Calculated properties

With r2SCAN+rVV10, we obtain for Tb4OsCl4 in C2/c, monoclinic a ΔE(VB1–VB2) of 0.01 eV.
Calculations on SrY2H8 in Immm, orthorhombic with DFT (r2SCAN) yield a ΔE(VB1–VB2) of 1.78 eV.
Calculations on Mg2(PO4)(OH)·3H2O in P21/c with DFT (r2SCAN) yield a ΔE(VB1–VB2) of 0.00 eV.